Simulation summary

| crystal | space group | functional | result | experiment |
|---|---|---|---|---|
| Ba$_{2}$FeO$_{6}$Re | I4/mmm | r2SCAN+U | energy above hull 0.0 meV/atom; states at Fermi level 0.28 per eV per atom; unenhanced Sommerfeld coefficient 6.6 mJ/(mol K²); density 7.59 g/cm³; formation energy with spin-orbit coupling -2.485 eV/atom | Ba2FeO6Re (cubic double perovskite, Fm-3m): Sommerfeld coefficient 23.1 mJ/(mol K²) (polycrystal) |
| MgPd$_{5}$Sc$_{4}$ | P4/mmm | r2SCAN | energy above hull 0.0 meV/atom; cohesive energy 4.71 eV/atom; states at Fermi level 0.51 per eV per atom; unenhanced Sommerfeld coefficient 12.0 mJ/(mol K²); density 7.00 g/cm³ | - |
| CoFe$_{5}$Ta$_{6}$ | Immm | r2SCAN | energy above hull 43 meV/atom; cohesive energy 6.39 eV/atom; states at Fermi level 0.62 per eV per atom; unenhanced Sommerfeld coefficient 17.5 mJ/(mol K²); density 13.72 g/cm³; formation energy with spin-orbit coupling -0.085 eV/atom | - |
| La8Ru2Zn | C2/m | r2SCAN | energy above hull 92 meV/atom; cohesive energy 4.32 eV/atom; states at Fermi level 0.97 per eV per atom; unenhanced Sommerfeld coefficient 25.3 mJ/(mol K²); density 6.20 g/cm³ | - |
| BCoW | Pnma | r2SCAN | energy above hull 0.0 meV/atom; cohesive energy 6.67 eV/atom; states at Fermi level 0.20 per eV per atom; unenhanced Sommerfeld coefficient 1.38 mJ/(mol K²); density 13.92 g/cm³; formation energy with spin-orbit coupling -0.358 eV/atom | density 13.69 g/cm³ |
| CuPt$_{2}$Ti | Pmmn | r2SCAN | energy above hull 17 meV/atom; cohesive energy 5.79 eV/atom; states at Fermi level 0.42 per eV per atom; unenhanced Sommerfeld coefficient 3.92 mJ/(mol K²); density 14.59 g/cm³; formation energy with spin-orbit coupling -0.787 eV/atom | - |
| Co$_{16}$Nb$_{6}$Si$_{7}$ G phase | - | r2SCAN | energy above hull 0.0 meV/atom; cohesive energy 5.53 eV/atom; states at Fermi level 0.63 per eV per atom; unenhanced Sommerfeld coefficient 43.2 mJ/(mol K²); density 8.10 g/cm³ | - |
| Au$_{5}$Ba$_{2}$Zn$_{5}$ | Amm2 | r2SCAN | energy above hull 0.0 meV/atom; cohesive energy 2.92 eV/atom; states at Fermi level 0.41 per eV per atom; unenhanced Sommerfeld coefficient 11.5 mJ/(mol K²); density 10.39 g/cm³; formation energy with spin-orbit coupling -0.543 eV/atom | - |
| Cu$_{2}$ScZn$_{2}$ | P2$_{1}$/m | r2SCAN | energy above hull 78 meV/atom; cohesive energy 3.17 eV/atom; states at Fermi level 0.36 per eV per atom; unenhanced Sommerfeld coefficient 4.30 mJ/(mol K²); density 6.57 g/cm³ | - |
| ScTaIr2 | Pm | r2SCAN | energy above hull 85 meV/atom; cohesive energy 7.36 eV/atom; states at Fermi level 0.49 per eV per atom; unenhanced Sommerfeld coefficient 4.60 mJ/(mol K²); density 15.41 g/cm³; formation energy with spin-orbit coupling -0.799 eV/atom | - |
| ordered Sr$_{0.8}$Ca$_{0.2}$Mg | P4/mmm | r2SCAN | energy above hull 38 meV/atom; cohesive energy 1.83 eV/atom; states at Fermi level 0.85 per eV per atom; unenhanced Sommerfeld coefficient 4.02 mJ/(mol K²); density 2.37 g/cm³ | - |
| CeCsI$_{8}$Rb$_{2}$ | P2/m | r2SCAN+rVV10 | energy above hull 34 meV/atom; cohesive energy 2.97 eV/atom; states at Fermi level 0.35 per eV per atom; unenhanced Sommerfeld coefficient 10.0 mJ/(mol K²); density 4.60 g/cm³; formation energy with spin-orbit coupling -1.431 eV/atom | - |
| Ge$_{4}$Ir$_{2}$LaY | Immm | r2SCAN | energy above hull 0.0 meV/atom; cohesive energy 5.63 eV/atom; states at Fermi level 0.37 per eV per atom; unenhanced Sommerfeld coefficient 6.88 mJ/(mol K²); density 9.53 g/cm³; formation energy with spin-orbit coupling -0.899 eV/atom | - |
| Al$_{2}$CrNiRh$_{2}$Ti$_{2}$ | P-4m2 | r2SCAN | energy above hull 26 meV/atom; cohesive energy 5.19 eV/atom; states at Fermi level 0.50 per eV per atom; unenhanced Sommerfeld coefficient 9.52 mJ/(mol K²); density 7.09 g/cm³ | - |
| La$_{8}$Zn | I4/mmm | r2SCAN | energy above hull 82 meV/atom; cohesive energy 3.66 eV/atom; states at Fermi level 1.38 per eV per atom; unenhanced Sommerfeld coefficient 29.25 mJ/(mol K²); density 6.43 g/cm³ | - |
| Pd3PtSi2 | Pmc21 | r2SCAN | energy above hull 51 meV/atom; cohesive energy 5.22 eV/atom; states at Fermi level 0.18 per eV per atom; unenhanced Sommerfeld coefficient 2.52 mJ/(mol K²); density 11.07 g/cm³; formation energy with spin-orbit coupling -0.648 eV/atom | - |